Simulation summary

According to r²SCAN+rVV10, Cu2SbBr6 (#12) has an energy above hull (E_hull) of 51 meV/atom, a cohesion energy of 2.69 eV/atom, a D(EF) of 0.44 per eV per atom, a band-structure Sommerfeld coefficient γ_band of 9.27 mJ/(mol K²), a crystal density of 4.61 g/cm3 and a formation energy per atom including spin-orbit coupling of -0.467 eV/atom. According to r2SCAN meta-GGA, ScTaFeCo (#99) has an energy above hull (E_hull) of 68 meV/atom, a cohesion energy of 5.50 eV/atom, a D(EF) of 0.52 per eV per atom, a band-structure Sommerfeld coefficient γ_band of 4.92 mJ/(mol K²), a crystal density of 9.38 g/cm3 and a formation energy per atom including spin-orbit coupling of -0.161 eV/atom. According to r2SCAN meta-GGA, BaCoAm2S5 (#140) has an energy above hull (E_hull) of 25 meV/atom, a cohesion energy of 4.67 eV/atom, a D(EF) of 0.76 per eV per atom, a band-structure Sommerfeld coefficient γ_band of 16.11 mJ/(mol K²), a crystal density of 6.90 g/cm3 and a formation energy per atom including spin-orbit coupling of -1.799 eV/atom. At the r2SCAN meta-GGA level, TaCr3Pt12 (#123) shows an energy above hull (E_hull) of 10 meV/atom, a cohesion energy of 5.86 eV/atom, a D(EF) of 1.05 per eV per atom, a band-structure Sommerfeld coefficient γ_band of 39.4 mJ/(mol K²), a crystal density of 18.47 g/cm3 and a formation energy per atom including spin-orbit coupling of -0.436 eV/atom. At the r2SCAN meta-GGA level, La3TiAs5 (P63/mcm) shows an energy above hull (E_hull) of 23 meV/atom, a cohesion energy of 4.87 eV/atom, a D(EF) of 0.23 per eV per atom, a band-structure Sommerfeld coefficient γ_band of 4.77 mJ/(mol K²) and a crystal density of 6.62 g/cm3. According to r2SCAN meta-GGA, Ni4CuGa (C2/m) has an energy above hull (E_hull) of 95 meV/atom, a cohesion energy of 4.31 eV/atom, a D(EF) of 0.87 per eV per atom, a band-structure Sommerfeld coefficient γ_band of 12.36 mJ/(mol K²) and a crystal density of 9.23 g/cm3. At the r2SCAN meta-GGA level, ScZrGa (#194) shows an energy above hull (E_hull) of 38 meV/atom, a cohesion energy of 4.68 eV/atom, a D(EF) of 0.45 per eV per atom, a band-structure Sommerfeld coefficient γ_band of 3.21 mJ/(mol K²) and a crystal density of 5.64 g/cm3. At the r2SCAN meta-GGA level, MnPd12Bi3 (#123) shows an energy above hull (E_hull) of 4 meV/atom, a cohesion energy of 3.98 eV/atom, a D(EF) of 0.25 per eV per atom, a band-structure Sommerfeld coefficient γ_band of 9.4 mJ/(mol K²), a crystal density of 12.22 g/cm3 and a formation energy per atom including spin-orbit coupling of -0.231 eV/atom.